CoPd2Te2 in C2
functional: r2SCAN meta-GGA
unit-cell volume (10 atoms): 207.6 Å³

LaIr3B2 in P6/mmm
functional: r2SCAN+rVV10
volume of the unit cell (6 atoms): 82.62 Å³

Sb in P6/mmm
functional: r2SCAN meta-GGA
unit-cell volume (1 atom): 28.70 Å³

CrFePtNi in Pmm2
functional: SevenNet-0 (machine-learned potential)
cell volume (4 atoms): 50.27 Å³
volume per atom: 12.57 Å³

LaSc2Cu in P4mm
functional: WC
unit cell volume (Z = 1): 91.91 Å³

NbSi2 in P6/mmm
functional: DFT (PBEsol)
cell volume V (Z = 1): 43.31 Å³
volume per atom: 14.44 Å³

MgBe13 in Fm-3c
functional: r2SCAN meta-GGA
unit cell volume (Z = 8): 1026 Å³
volume per atom: 9.160 Å³

CsRb2(BF4)F2 in P-4m2
functional: r2SCAN meta-GGA
unit cell volume (Z = 1): 218.3 Å³

SrLaMn3O7 in P2_1
functional: PBE+U
unit cell volume (Z = 2): 350.9 Å³

Ba2Rh5Sn4 in Fmmm
functional: r2SCAN meta-GGA
volume of the unit cell (Z = 4): 1012 Å³
volume per atom: 22.99 Å³

K2InGaH4 in Amm2
functional: optB88-vdW
unit cell volume: 319.8 Å³
number of atoms in the cell: 16

ScAgTe2 in R3m
functional: DFT (PBEsol)
unit cell volume (hexagonal axes): 337.9 Å³
number of atoms in the cell: 12
volume per atom: 28.16 Å³

Ga4AlPN6 in R3
functional: PET-OMat-S+D3(BJ) (machine-learned potential)
volume of the conventional unit cell (hexagonal axes): 405.6 Å³
number of formula units Z: 3

Ba2OS in Pnma
functional: r2SCAN+rVV10
unit-cell volume: 475.7 Å³
number of formula units Z: 4

Zr2As in I4/mmm
functional: SOGGA11
unit cell volume (12 atoms): 240.3 Å³

KSr7V4O16TeBr in P1
functional: r2SCAN meta-GGA
cell volume: 552.0 Å³
number of formula units Z: 1

Pb2MoO5 in Cc
functional: r2SCAN meta-GGA
cell volume V: 487.4 Å³
number of atoms in the cell: 32
volume per atom: 15.23 Å³

LiScAg2 in Fm-3m
functional: r2SCAN meta-GGA
volume of the unit cell (Z = 4): 288.6 Å³

YMoN3 in Pmc21
functional: r2SCANh
unit-cell volume (10 atoms): 129.4 Å³

Ag5Sn3 in C2/m
functional: HSE06 hybrid DFT
volume of the unit cell: 333.4 Å³
number of formula units Z: 2

monoclinic HfO2
functional: DFT (PBE)
unit cell volume: 140.0 Å³
number of atoms in the cell: 12

Ge2S2SeTe in Pm
functional: rev-vdW-DF2
unit-cell volume (6 atoms): 137.1 Å³

V2Cr3 in I4/mmm
functional: r2SCAN+rVV10
conventional cell volume (Z = 2): 119.0 Å³

SrInGaO4 in I-4
functional: HSE06 hybrid DFT
cell volume V (Z = 2): 225.5 Å³

Fe7Pd in Pmmm
functional: EAM (force field)
cell volume (Z = 1): 96.32 Å³

NaW2S4 in P2/m
functional: r2SCAN meta-GGA
volume of the conventional unit cell (Z = 1): 135.5 Å³

Li8Se3O in Pm-3m
functional: DFT (PBE)
volume of the unit cell (Z = 1): 184.3 Å³

β-cristobalite-type GeO2 in I-42d
functional: HSE06 hybrid DFT
cell volume: 198.9 Å³
number of formula units Z: 4

AlSb in Immm
functional: DFT (PBE)
unit cell volume: 93.34 Å³
number of atoms in the cell: 4

Au2CuSn in P4/mmm
functional: HISS+SOC
unit cell volume (4 atoms): 69.23 Å³

BaRaCaWO6 in F-43m
functional: vdW-DF2
conventional cell volume (Z = 4): 647.4 Å³

TiWBC in Cmcm
functional: r2SCAN meta-GGA
unit cell volume (Z = 4): 166.2 Å³